Computed values

Tl2TeSeO6F2 (Pm) / PBEsol / conventional cell volume (12 atoms): 198.9 Å³